When NbV5Cr6 [Immm] is calculated with r²SCAN, the energy above the hull (EAH) is 80 meV/atom, the cohesion energy is 4.16 eV/atom, the total density of states (TDOS) at E$_F$ is 0.98 per eV per atom, the Sommerfeld constant without mass enhancement is 27.7 mJ/(mol K²) and the ρ is 6.90 g/cc.
We ran r²SCAN on B$_2$CS [I-42d, no. 122] and found that its C$_v$(50 K) is 0.4 J/(mol K), its C$_v$(100 K) is 6.0 J/(mol K), its C$_v$(200 K) is 28.8 J/(mol K), its C$_v$(298 K) is 49.6 J/(mol K), its C$_v$(600 K) is 81.2 J/(mol K) and its C$_v$(1000 K) is 92.4 J/(mol K).
When intermetallic Hf$_4$Ir$_2$Co [R-3m, no. 166] is calculated with PBEsol+DMFT, the linear specific heat coefficient γ is 20.482 mJ/(mol K²).
When glassy SiO$_2$-CaO-P$_2$O$_5$-TiO$_2$ (16.5 mol% CaO, 6.2 mol% TiO$_2$ and 3.1 mol% P$_2$O$_5$, balance SiO$_2$) is calculated with r²SCAN+rVV10 (remark: a learned potential made the glass), the S$_{vib}$(300 K) is 1.84 k_B per atom and the zero-point energy (ZPE) is 97.6 meV/atom.